Formula; Symmetry; Theory; Result
M'-yttrium tantalate; -; MACE-MPA-0 (machine-learned potential); unit-cell volume (12 atoms) 152.8 Å³
trigonal Pb3S2Se; P-3m1, no. 164; DFT-LDA; "volume of the unit cell 155.3 Å³; number of atoms in the cell 6; volume per atom 25.89 Å³"
orthorhombic sulfur; Pmma, no. 51; DFT (PBEsol); "cell volume 73.72 Å³; number of atoms in the cell 4"
monoclinic ScGa2In3N6; Cm, no. 8; DFT (PBEsol); unit cell volume (Z = 2) 331.3 Å³
monoclinic BiCu8Mg4Ge4Te15; Cm, no. 8; HSEsol; "conventional cell volume 1779 Å³; number of formula units Z 2"
Ge4S6SeTe; R3m; DFT (PBEsol); "cell volume (hexagonal axes) 738.5 Å³; number of formula units Z 3"
monoclinic Mg4Ga5Al2; P2/m, no. 10; r2SCAN meta-GGA; unit cell volume (11 atoms) 200.9 Å³
CuGa3O5; P-6m2; r2SCAN meta-GGA; "unit cell volume 96.12 Å³; number of formula units Z 1"